Calculations on intermetallic SrZrRh in P4/nmm, tetragonal with r²SCAN yield a reflectance (λ = 450 nm) of 46 %, a reflectance (λ = 550 nm) of 40 %, a reflectance (λ = 633 nm) of 45 % and a reflectance (λ = 650 nm) of 47 %.

Calculations on intermetallic Nb7Pt in R-3m, rhombohedral with r²SCAN yield a reflectance (λ = 450 nm) of 58 %, a reflectance (λ = 550 nm) of 65 %, a reflectance (λ = 633 nm) of 68 % and a reflectance (λ = 650 nm) of 68 %.

With r2SCAN+rVV10, we obtain for Sr2CaN in Immm a reflectance (λ = 450 nm) of 23 %, a reflectance (λ = 550 nm) of 21 %, a reflectance (λ = 633 nm) of 20 % and a reflectance (λ = 650 nm) of 21 %.

Calculations on yttrium rhodium silicide (YRh2Si2) in I4/mmm, tetragonal with r²SCAN yield a reflectance (λ = 450 nm) of 39 %, a reflectance (λ = 550 nm) of 55 %, a reflectance (λ = 633 nm) of 56 % and a reflectance (λ = 650 nm) of 57 %.

Calculations on strontium gallium nitride (Sr2GaN) in Pnma, orthorhombic with r2SCAN+rVV10 yield a reflectance (λ = 450 nm) of 30 %, a reflectance (λ = 550 nm) of 24 %, a reflectance (λ = 633 nm) of 20 % and a reflectance (λ = 650 nm) of 20 %.

With r²SCAN, we obtain for Y3MgPt8 in R3m a reflectance (λ = 450 nm) of 60 %, a reflectance (λ = 550 nm) of 60 %, a reflectance (λ = 633 nm) of 52 % and a reflectance (λ = 650 nm) of 50 %.

Calculations on potassium americium selenide (KAmSe2) in R-3m, rhombohedral with r2SCAN+rVV10 yield a reflectance (λ = 450 nm) of 17 %, a reflectance (λ = 550 nm) of 24 %, a reflectance (λ = 633 nm) of 21 % and a reflectance (λ = 650 nm) of 21 %.

Calculations on intermetallic CaIn2Bi in I-4m2, tetragonal with r2SCAN+rVV10 yield a reflectance (λ = 450 nm) of 68 %, a reflectance (λ = 550 nm) of 72 %, a reflectance (λ = 633 nm) of 76 % and a reflectance (λ = 650 nm) of 76 %.

With r²SCAN, we obtain for Y4ScMg in P4/mmm a reflectance (λ = 450 nm) of 54 %, a reflectance (λ = 550 nm) of 49 %, a reflectance (λ = 633 nm) of 51 % and a reflectance (λ = 650 nm) of 50 %.

With r2SCAN+rVV10, we obtain for La4RuCl5 in C2/m a reflectance (λ = 450 nm) of 29 %, a reflectance (λ = 550 nm) of 23 %, a reflectance (λ = 633 nm) of 23 % and a reflectance (λ = 650 nm) of 23 %.

With r²SCAN, we obtain for intermetallic Nb5Pd4Au in P4/mmm, tetragonal a reflectance (λ = 450 nm) of 49 %, a reflectance (λ = 550 nm) of 62 %, a reflectance (λ = 633 nm) of 69 % and a reflectance (λ = 650 nm) of 70 %.

With r²SCAN, we obtain for hafnium vanadium boride (HfV3B4) in Pmm2, orthorhombic a reflectance (λ = 450 nm) of 48 %, a reflectance (λ = 550 nm) of 48 %, a reflectance (λ = 633 nm) of 52 % and a reflectance (λ = 650 nm) of 52 %.

Calculations on Zr6CoSi2 in P-62m with r²SCAN yield a reflectance (λ = 450 nm) of 51 %, a reflectance (λ = 550 nm) of 54 %, a reflectance (λ = 633 nm) of 53 % and a reflectance (λ = 650 nm) of 55 %.

With r²SCAN, we obtain for Pt3Ag3Au in P63/m a reflectance (λ = 450 nm) of 56 %, a reflectance (λ = 550 nm) of 62 %, a reflectance (λ = 633 nm) of 66 % and a reflectance (λ = 650 nm) of 67 %.

With r2SCAN+rVV10, we obtain for strontium zinc arsenide (Sr2ZnAs) in Amm2, orthorhombic a reflectance (λ = 450 nm) of 35 %, a reflectance (λ = 550 nm) of 42 %, a reflectance (λ = 633 nm) of 36 % and a reflectance (λ = 650 nm) of 35 %.

Calculations on yttrium nickel aluminum silicide (Y2Ni3AlSi4) in P-4m2, tetragonal with r²SCAN yield a reflectance (λ = 450 nm) of 46 %, a reflectance (λ = 550 nm) of 49 %, a reflectance (λ = 633 nm) of 46 % and a reflectance (λ = 650 nm) of 45 %.

Calculations on intermetallic LaMgCu10 in Pmmm, orthorhombic with r²SCAN yield a reflectance (λ = 450 nm) of 54 %, a reflectance (λ = 550 nm) of 61 %, a reflectance (λ = 633 nm) of 67 % and a reflectance (λ = 650 nm) of 68 %.

Calculations on calcium scandium indium oxide (Ca2ScInO) in P4/mmm, tetragonal with r²SCAN yield a reflectance (λ = 450 nm) of 41 %, a reflectance (λ = 550 nm) of 48 %, a reflectance (λ = 633 nm) of 53 % and a reflectance (λ = 650 nm) of 53 %.

Calculations on nickel sulfide (Ni4S) in P-421c, tetragonal with r²SCAN yield a reflectance (λ = 450 nm) of 48 %, a reflectance (λ = 550 nm) of 50 %, a reflectance (λ = 633 nm) of 49 % and a reflectance (λ = 650 nm) of 48 %.

With r²SCAN, we obtain for intermetallic Ba2Pt3Zn in Pmm2, orthorhombic a reflectance (λ = 450 nm) of 45 %, a reflectance (λ = 550 nm) of 43 %, a reflectance (λ = 633 nm) of 43 % and a reflectance (λ = 650 nm) of 42 %.

With r²SCAN, we obtain for intermetallic Y3Ag2Sn4 in C2/m, monoclinic a reflectance (λ = 450 nm) of 50 %, a reflectance (λ = 550 nm) of 50 %, a reflectance (λ = 633 nm) of 51 % and a reflectance (λ = 650 nm) of 51 %.

With r²SCAN, we obtain for intermetallic Ta3Mo in Cmmm, orthorhombic a reflectance (λ = 450 nm) of 49 %, a reflectance (λ = 550 nm) of 48 %, a reflectance (λ = 633 nm) of 52 % and a reflectance (λ = 650 nm) of 54 %.

With r²SCAN, we obtain for intermetallic Y3Pd4Zn7 in C2/m, monoclinic a reflectance (λ = 450 nm) of 54 %, a reflectance (λ = 550 nm) of 64 %, a reflectance (λ = 633 nm) of 67 % and a reflectance (λ = 650 nm) of 68 %.

Calculations on praseodymium nickel phosphide (Pr2Ni12P7) in P-6, hexagonal with r²SCAN yield a reflectance (λ = 450 nm) of 41 %, a reflectance (λ = 550 nm) of 46 %, a reflectance (λ = 633 nm) of 50 % and a reflectance (λ = 650 nm) of 50 %.

With r²SCAN, we obtain for ordered Zr2In0.5Al0.5 in C2/m, monoclinic a reflectance (λ = 450 nm) of 54 %, a reflectance (λ = 550 nm) of 52 %, a reflectance (λ = 633 nm) of 53 % and a reflectance (λ = 650 nm) of 53 %.

Calculations on La2MgAg in P4/mmm with r²SCAN yield a reflectance (λ = 450 nm) of 51 %, a reflectance (λ = 550 nm) of 55 %, a reflectance (λ = 633 nm) of 60 % and a reflectance (λ = 650 nm) of 61 %.

Calculations on ThPt in Cmcm with r²SCAN yield a reflectance (λ = 450 nm) of 37 %, a reflectance (λ = 550 nm) of 50 %, a reflectance (λ = 633 nm) of 55 % and a reflectance (λ = 650 nm) of 56 %.

Calculations on intermetallic ScWTcOs in F-43m, cubic with r²SCAN yield a reflectance (λ = 450 nm) of 65 %, a reflectance (λ = 550 nm) of 61 %, a reflectance (λ = 633 nm) of 58 % and a reflectance (λ = 650 nm) of 58 %.

Calculations on Mg2Au4Zn3 in C2/m with r²SCAN yield a reflectance (λ = 450 nm) of 75 %, a reflectance (λ = 550 nm) of 79 %, a reflectance (λ = 633 nm) of 81 % and a reflectance (λ = 650 nm) of 81 %.

With r²SCAN, we obtain for titanium niobium boride (TiNb2B2) in P4/mbm, tetragonal a reflectance (λ = 450 nm) of 50 %, a reflectance (λ = 550 nm) of 55 %, a reflectance (λ = 633 nm) of 56 % and a reflectance (λ = 650 nm) of 55 %.

With r2SCAN+rVV10, we obtain for SrCaN in C2/m a reflectance (λ = 450 nm) of 24 %, a reflectance (λ = 550 nm) of 20 %, a reflectance (λ = 633 nm) of 21 % and a reflectance (λ = 650 nm) of 20 %.

Calculations on intermetallic YSc4In15 in P4/mmm, tetragonal with r²SCAN yield a reflectance (λ = 450 nm) of 61 %, a reflectance (λ = 550 nm) of 71 %, a reflectance (λ = 633 nm) of 72 % and a reflectance (λ = 650 nm) of 71 %.